Crystal	Symmetry	System	Theory	Remark	Mean density of states in a window of roughly ±0.2 eV centred on EF [states/eV per atom]
CNbSiZr	P-6m2	lattice parameters set to ZrNbAlC values	r²SCAN	-	0.477
PdPtSe4	C2/m	-	optB86b-vdW	-	0.351
InMg4Pt3	P4/mmm	-	GGA-PBEsol	-	0.310
Ag5Al4Mg	P4/mmm	-	DFT-LDA	doubtful: it relaxed to a cell whose proportions differ from the given one's by over 8%	0.241